DFT results

* Ag2HgGeS2TeSe (P1, no. 1): r2SCAN lowest optical phonon at the zone centre (negative if imaginary) 20.44 cm⁻¹
* LiCa2AgI6 (R3): PET-MAD-S 1.6 (machine-learned potential) lowest optical phonon at the zone centre (negative if imaginary) 38.45 cm⁻¹
* MgGa2O4 (Cmcm): r2SCAN lowest optical phonon at the zone centre (negative if imaginary) 55.57 cm⁻¹
* alpha-magnesium dichloride, shear strain of +1.8% between the [1-100] and [11-20] directions: rVV10 lowest optical phonon at the zone centre (negative if imaginary) 150.8 cm⁻¹
* calcium indate (Fd-3m, no. 227), (001) plane strained biaxially by -3.6%: r2SCAN lowest optical phonon at the zone centre (negative if imaginary) 86.25 cm⁻¹
* HfSn2 (Cmcm, no. 63), (001) plane strained biaxially by -1.5%: MACE-MPA-0 (machine-learned potential) lowest optical phonon at the zone centre (negative if imaginary) 63.80 cm⁻¹
* HfAlC2 (P4/mmm), -1.2% uniaxial strain along [001]: r2SCAN lowest optical phonon at the zone centre (negative if imaginary) 195.1 cm⁻¹
* ferroelectric orthorhombic zirconium dioxide, (010) biaxial strain, ε∥ = +1%, ε⊥ = 0: PBEsol lowest optical phonon at the zone centre (negative if imaginary) 120.0 cm⁻¹, mean electronic relative permittivity 5.513, long-wavelength refractive index (mean over directions) 2.348 [lab value: unstrained ZrO2 (phase not stated): electronic permittivity 4.8 (refractive index squared), refractive index 2.1 (at 633 nm)]
* Zr2S (P6_3/mmc, no. 194), [0001] axis strained by +1.5%, remaining dimensions unchanged: GFN1-xTB (tight binding) lowest optical phonon at the zone centre (negative if imaginary) 37.37 cm⁻¹
* Ba3Al4O9 (R-3m, no. 166): r2SCAN lowest optical phonon at the zone centre (negative if imaginary) 36.87 cm⁻¹, mean electronic relative permittivity 3.829, long-wavelength refractive index (mean over directions) 1.957, birefringence (extraordinary less ordinary index) 0.021
* thortveitite (scandium disilicate) (C2/m, no. 12), (100) plane strained biaxially by +3%: PBEsol lowest optical phonon at the zone centre (negative if imaginary) 139.8 cm⁻¹, mean electronic relative permittivity 3.600, long-wavelength refractive index (mean over directions) 1.897 [lab value: unstrained Sc2Si2O7 (thortveitite, C2/m): refractive index 1.793 (single crystal, at 589 nm, middle principal value)]
* zircon-type gadolinium orthoarsenate, shear strain of +2.25% between the [110] and [001] directions: PBE0 lowest optical phonon at the zone centre (negative if imaginary) 99.31 cm⁻¹